Computed values

crystal & symmetry & case & method & result & experiment \\
\hline
Hf7ZrO16 & P1, #1 & - & HSE06 & electronic permittivity 4.45; refractive index 2.11; birefringence 0.047; reflectance below the gap 0.127; electronic polarisability 34.2 Å³ per formula unit & - \\
SnZrMoS6 & P3m1, #156 & - & HSEsol+SOC & density of states within about 0.2 eV of the Fermi level 0.173 states/eV per atom & - \\
potassium nitrite & Cm, #8 & - & r2SCAN & shear modulus 5.1 GPa; Young's modulus 13.9 GPa; Poisson ratio 0.36; density 1.95 g/cm³; hydrostatic bulk modulus 13.0 GPa; universal anisotropy index 8.5 & density 1.915 g/cm³ (monoclinic) \\
La3Y2Si5 & C2/m, #12 & - & r2SCAN & density 5.01 g/cm³; energy above competing phases 7 meV/atom; cohesive energy 5.18 eV/atom; states at Fermi level 0.62 per eV per atom & - \\
ZrAgZn & P-6m2, #187 & - & r2SCAN & interband ε2 (0.5 eV) 40; interband ε2 (0.75 eV) 44; interband ε2 (1 eV) 31; interband ε2 (1.25 eV) 34; interband ε2 (1.5 eV) 36; interband ε2 (2 eV) 26 & - \\
YFe2Si2 & I4/mmm, #139 & - & r2SCAN & plasma frequency 3.93 eV; rms Fermi velocity 5.98 ×10⁵ m/s; resistivity times mean free path 22.0 ×10⁻¹⁶ Ω m²; lowest plasma frequency 3.41 eV; highest plasma frequency 4.81 eV; resistivity times mean free path along best axis 16.5 ×10⁻¹⁶ Ω m² & - \\
AuAl0.476In1.524 & Fm-3m, #225 & random substitutional alloy & r2SCAN & mixing energy 39.0 meV/atom; interaction parameter 0.323 eV per shared site; density 9.60 g/cm³; volume above Vegard's law -0.2 % & - \\
Sc4CoZn3 & P4/mmm, #123 & - & Meep, on r²SCAN & wire-grid extinction ratio at 193 nm 17.9 dB; wire-grid transmittance at 193 nm 31 % & - \\
La3AlS6 & Cmc21 & electrons & r²SCAN + spin-orbit coupling & highest power factor over relaxation time (300 K) 6.6 ×10¹⁰ W/(m K² s); highest power factor over relaxation time (600 K) 13 ×10¹⁰ W/(m K² s); highest power factor over relaxation time (900 K) 15 ×10¹⁰ W/(m K² s) & - \\
Mg4RhPt3 & P4/mmm, #123 & - & r2SCAN & interband ε2 (3 eV) 8.0; interband ε2 (5 eV) 5.0 & - \\
Ca2SrTi2O7 & I4/mmm & - & r2SCAN & hole mass (harmonic mean over directions) 1.289 m_e & - \\
MgFeO3 & R-3, #148 & - & r²SCAN+U & rms displacement at 298 K (Mg, c) 0.074 Å; rms displacement at 298 K (Mg, perpendicular to c) 0.072 Å; rms displacement at 298 K (Fe, c) 0.062 Å; rms displacement at 298 K (Fe, perpendicular to c) 0.058 Å; rms displacement at 298 K (O, c) 0.073 Å; rms displacement at 298 K (O, perpendicular to c) 0.072 Å & - \\